Computed values

Task: estimate the r2SCAN result for the (110) surface of Nd3ReO7 (space group Cmcm) (ending in 2 O over O, from the bulk band edges) (remark: 4f levels left out).
Answer: conduction band minimum below the vacuum level 3.71 eV

Task: estimate the r2SCAN result for the (10-10) surface of La3NiInS7 (space group P63) (ending in S over S and La, from the bulk band edges).
Answer: conduction band minimum below the vacuum level 4.03 eV

Task: estimate the mTASK result for a (110) slab of ZrMgN₂ (space group I4₁/amd, #141) (14.1 Å film).
Answer: conduction band minimum below the vacuum level 1.44 eV

Q: What does r2SCAN+rVV10 give for a (100) slab of AlInSb₂ (space group P4̄m2, #115) (AlSb-terminated, with InSb beneath, from the bulk band edges)?
A: The conduction band minimum below the vacuum level is 3.90 eV.